According to r²SCAN, FrTlF2 (C2/m) has an energy above the hull (EAH) of 10 meV/atom, a mass per unit volume of 7.29 g/cm³ and a DFT+SOC formation energy of -2.280 eV atom⁻¹.

According to r2SCAN+rVV10 shifted to the HSE06 gap, RbSmTe2 (R-3m) (remark: 4f levels left out) has a calculated onset energy in excess of the band gap Eg of 0.87 eV, a lowest photon energy with direct absorption coefficient α_dir ≥ 10 μm⁻¹ of 2.87 eV, a linear absorption coefficient (direct transitions, 589 nm) of 0.00 per μm and a maximum theoretical PV efficiency for a 0.5-micrometer-thick absorber (direct absorption only) of 4.8 %.

According to GW (G0W0 from HSE06), HgZn2Te3 (Cc) (start: HSE06) has a calculated electronic band gap of 1.78 eV.

At the r2SCAN with HSE06 band edges level, a Hf5Ge3/SiGe(100) Schottky junction shows an electron injection barrier of 0.547 eV and a hole injection barrier of 0.487 eV.

At the HSE06+SOC level, ordered Cd0.5Zn0.5Te (P-4m2) shows a Seebeck coefficient at zero doping and T = 900 K of -547 μV/K.

At the HSE level, Sc on Hf's site next to Si on Hf's site in HfZrO4 (Pc) (an ordered alloy) (remark: some electrons of Sc_Hf–Si_Hf(-2) may be the host's own) shows a magnetic moment (q = -2) of 1 Bohr magnetons.

At the r²SCAN level, BaNb2O3(PO4)2 (R-3c) shows a slope of Eg versus pressure of 69.2 meV/GPa, a calculated volume deformation potential of the band gap aV of -3.20 eV, a calculated volume deformation potential of the minimum direct band gap of -3.20 eV and a bulk modulus (K) of 46.3 GPa.

At the r2SCAN+rVV10 level, C14H12Br2S3 (P21212) shows a bromine electric field gradient (Vzz) of 71.9 ×10²¹ V/m², an EFG asymmetry parameter η at the Br site of 0.12, a magnitude of CQ(Br) of 537 MHz and a highest-frequency Br NQR line of 269 MHz.

At the r2SCAN+SOC level, CrCoNi6 (Amm2) shows a magnetocrystalline anisotropy K of 0.23 MJ/m³, an anisotropy energy E_ani of 0.017 meV per magnetic atom, an anisotropy field Ba of 2.0 T, a hardness parameter κ of 1.91, a theoretical maximum energy product of 15 kJ/m³ and a magnetic polarization J (spin only) of 0.28 T.

At the r²SCAN level, Y3Pd2Ge4 (C2/m) shows an unscreened plasma frequency of 3.17 eV, a root-mean-square Fermi velocity of 4.18 ×10⁵ m/s, a ρ0 × λ of 23.0 ×10⁻¹⁶ Ω m², a ħω_p,min of 2.76 eV, a largest principal plasma frequency of 3.63 eV and a resistivity–mean free path product along the best axis of 19.4 ×10⁻¹⁶ Ω m².

According to r²SCAN, BaCa2In6O12 (P-6) has an energy above the hull (EAH) of 0.0 meV/atom, a crystal binding energy relative to isolated atoms of 4.84 eV atom⁻¹ and a mass per unit volume of 6.60 g/cm³.

At the r²SCAN level, RhPd5Au6 (Immm) shows a rhodium electric field gradient (Vzz) of -2.08 ×10²¹ V/m² and an EFG asymmetry parameter η at the Rh site of 0.87.

At the r2SCAN+rVV10 level, SrUP2S8 (P42/mbc) (T = 300 K) shows a κL of 1.7 W/mK, a phonon thermal conductivity of the isotopically pure crystal of 1.7 W/mK, a phonon thermal conductivity for a grain size of 100 nm of 0.99 W/mK, a lattice heat diffusivity of 1.1 mm²/s, an isochoric heat capacity Cv of 1.48 MJ/(m³ K) and a heat-capacity-weighted anharmonic linewidth (% of frequency) of 2.1.

At the GGA-PBEsol level, Y2HfAs3 (P-3m1) shows a calculated electronic band gap of 0.00 eV.

According to r²SCAN, La4RuPd (C2/c) has a V/N of 31.6 A^3/atom.

At the r²SCAN level, Lu3Cu3AlSi2(011) (Cmc21) shows an E_surf of 1.41 J m⁻².

According to r²SCAN, Y2AuGe (P21/m) has an electronic density of states at the Fermi level N(EF) of 0.70 per eV per atom.

At the r2SCAN shifted to the HSE06 gap level, Li2PbO3 (C2/c) shows a refractive index at 589 nm at 23° to the c axis of 2.11, a refractive index along the b axis at 589 nm of 2.14 and a n(589 nm) at 13° from the a axis of 2.14.

According to r²SCAN, Nd3Ni6Ga2 (Im-3m) has an interband ε2 at 0.5 eV of 96, an interband ε2 at 0.75 eV of 62, an interband ε2 at 1 eV of 39, an interband ε2 at 1.25 eV of 32, an interband ε2 at 1.5 eV of 38 and an interband ε2 at 2 eV of 24.

According to r2SCAN+rVV10 with HSE06 band edges, Fm-3m Au(100) on P21/c ZrO2(11-1), fit 2 (remark: this method failed a lab check: a barrier's change between two metals on one substrate) has an electron injection barrier of 2.01 eV and a hole injection barrier of 3.19 eV. Experiment gives Au on ZrO2 a Schottky barrier for electrons of 3.5 eV (ALD film on (100) Si, internal photoemission).

According to r²SCAN, Y2Ni3Al5 (Cmc21) has an interband ε2 at 3 eV of 12 and an interband ε2 at 5 eV of 7.5.

At the r²SCAN level, CuScW2O8 (P-1) shows a n(O 2p) per atom summed over filled states of 4.9 and a centroid of the occupied O 2p PDOS (E_VBM = 0) of -5.08 eV.

According to r2SCAN+rVV10, TlSeS (C2) has an n-type DOS effective mass of 0.75 m_0, a conduction band effective density of states Nc at room temperature of 1.6e+19 cm^-3, an energy separation to the next conduction band of 0.99 eV, an effective mass of a hole (m*h) of 0.42 m_0, a mh* (DOS) of 0.66 m_0 and a valence band effective density of states Nv at room temperature of 1.3e+19 cm^-3.

According to r2SCAN+rVV10, Tl3CeSb2Se6 (C2/m) has a total magnetic moment per atom of 0.08 μ_B/atom.